DFT results

r²SCAN predicts that chromium(III) phosphide (CrP) (space group Cmcm, orthorhombic) has a volume of the conventional unit cell of 93.14 Å³, a number of formula units Z of 4 and a volume per atom of 11.64 Å³. optB88-vdW predicts that barium beryllium phosphide (BaBe₂P₂) (space group I4/mmm, tetragonal) has a volume of the conventional unit cell (10 atoms) of 180.4 Å³. SevenNet-l3i5 (machine-learned potential) predicts that CrPt6Tl (space group P4/mmm) has a volume of the conventional unit cell of 129.0 Å³ and a number of atoms in the cell of 8. HSE predicts that Ga₄Hg₂GeSiP₈ (space group Pm, monoclinic) has a volume of the conventional unit cell of 336.5 Å³ and a number of atoms in the cell of 16. GFN1-xTB (tight binding) predicts that Ga₄AsP₃ (space group P4̄3m, cubic) has a volume of the conventional unit cell (8 atoms) of 182.5 Å³. GGA-PBEsol gives the Ti-Ni compound Ti₇Ni₆ (space group R3̄m, rhombohedral) a volume of the conventional unit cell (hexagonal axes) of 514.6 Å³ and a number of atoms in the cell of 39. r²SCAN predicts that BaCu₂B₂O₆ (space group I4/mcm, tetragonal) has a volume of the conventional unit cell of 604.1 Å³ and a number of atoms in the cell of 44. GGA-PBEsol predicts that lanthanum thallium sulfide (LaTlS₂) (space group R3̄m, rhombohedral) has a volume of the conventional unit cell (hexagonal axes, 12 atoms) of 336.0 Å³ and a volume per atom of 28.00 Å³. HSE predicts that cobalt titanium silicide (Co₂TiSi) (space group Fm3̄m, cubic) has a volume of the conventional unit cell (Z = 4) of 188.2 Å³. GGA-PBEsol gives Mg₃O₂Se (space group P3̄m1, trigonal) a volume of the conventional unit cell of 76.38 Å³ and a number of formula units Z of 1. SevenNet-l3i5 (machine-learned potential) predicts that Zn₃HgSTe₃ (space group R3m, rhombohedral) has a volume of the conventional unit cell (hexagonal axes) of 694.5 Å³ and a number of atoms in the cell of 24. MACE-MPA-0 (machine-learned potential) predicts that the Co-Ni-Cu compound CoNiCu (space group I4mm, tetragonal) has a volume of the conventional unit cell of 67.85 Å³, a number of formula units Z of 2 and a volume per atom of 11.31 Å³. MACE-MPA-0 (machine-learned potential) predicts that AlB2-type zirconium boride has a volume of the conventional unit cell of 31.33 Å³ and a number of atoms in the cell of 3. PET-OMAD-S (machine-learned potential) gives Ta2WMoSi8 (space group Cmm2) a volume of the conventional unit cell of 332.5 Å³ and a number of formula units Z of 2. r²SCAN+rVV10 predicts that molybdenum oxide dibromide (MoOBr₂) (space group C2/m, monoclinic) has a volume of the conventional unit cell (16 atoms) of 343.0 Å³. r²SCAN predicts that Mg2Fe2O5 (space group Cmcm) has a volume of the conventional unit cell of 349.6 Å³, a number of formula units Z of 4 and a volume per atom of 9.710 Å³. DFT-LDA predicts that the Mg-Au-In compound MgAuIn (space group F4̄3m, cubic) has a volume of the conventional unit cell of 257.5 Å³ and a number of formula units Z of 4. PET-OMAD-S (machine-learned potential) gives tin magnesium selenide (SnMgSe₂) (space group Pmc2₁, orthorhombic) a volume of the conventional unit cell of 234.0 Å³ and a number of formula units Z of 2. r²SCAN gives potassium lanthanum cadmium oxide (KLaCd₂O₄) (space group P3̄m1, trigonal) a volume of the conventional unit cell of 139.1 Å³ and a number of atoms in the cell of 8. GGA-PBE gives LiMg6GaO8 (space group P4/mmm) a volume of the conventional unit cell of 152.1 Å³ and a number of formula units Z of 1. rev-vdW-DF2 gives tin tantalum telluride (SnTa₂Te₆) (space group P1̄, triclinic) a volume of the conventional unit cell (Z = 1) of 259.0 Å³. vdW-DF2 predicts that thallium cadmium chloride (Tl₂CdCl₄) (space group I4/mmm, tetragonal) has a volume of the conventional unit cell (Z = 2) of 473.9 Å³ and a volume per atom of 33.85 Å³. PET-OMat-S (machine-learned potential) predicts that La5FeAg2 (space group Pbam) has a volume of the conventional unit cell (16 atoms) of 483.1 Å³. MACE-MPA-0 (machine-learned potential) predicts that the Co-Cu-Al compound Co₃CuAl₄ (space group P2/m, monoclinic) has a volume of the conventional unit cell of 97.42 Å³ and a number of atoms in the cell of 8. r²SCAN gives tin lead silicide (Sn₃Pb₃Si₂) (space group Pmm2, orthorhombic) a volume of the conventional unit cell (8 atoms) of 267.2 Å³ and a volume per atom of 33.40 Å³. rVV10 predicts that PbSnSi₂Te₆ (space group P312, trigonal) has a volume of the conventional unit cell of 331.8 Å³, a number of atoms in the cell of 10 and a volume per atom of 33.18 Å³. r²SCAN gives Ni2In-type NiFeGe (remark: not the ground state) a volume of the conventional unit cell (6 atoms) of 72.72 Å³. r²SCAN gives cerium protactinium phosphide (Ce₄PaP₅) (space group I4/m, tetragonal) a volume of the conventional unit cell of 501.0 Å³ and a number of formula units Z of 2. r²SCAN gives scandium tin arsenide (Sc₆Sn₂As) (space group P6̄2m, hexagonal) a volume of the conventional unit cell of 200.6 Å³ and a number of formula units Z of 1. SevenNet-0+D3(BJ) (machine-learned potential) gives potassium tantalum oxide (KTaO₂) (space group P6₃/mmc, hexagonal) a volume of the conventional unit cell of 104.1 Å³, a number of atoms in the cell of 8 and a volume per atom of 13.02 Å³. r²SCAN gives Zn2AlSbN4 (space group I-4) a volume of the conventional unit cell of 194.9 Å³ and a number of formula units Z of 2. PET-OMat-S (machine-learned potential) gives thallium bismuth disulfide (TlBiS₂) (space group R3m, rhombohedral) a volume of the conventional unit cell (hexagonal axes, Z = 3) of 337.2 Å³.